PtIn6Ga2O8 in Fm-3m, no. 225 | r2SCAN shifted to the HSE06 gap | α at 589 nm (direct transitions only) 5.6 per μm | limiting efficiency of a 0.5-micrometre-thick solar cell based on the direct absorption spectrum 28.3 %
K3NbTe4 in I-43m, no. 217 | r2SCAN+rVV10 shifted to the HSE06 gap | α at 589 nm (direct transitions only) 11 per μm | limiting efficiency of a 0.5-micrometre-thick solar cell based on the direct absorption spectrum 30.5 %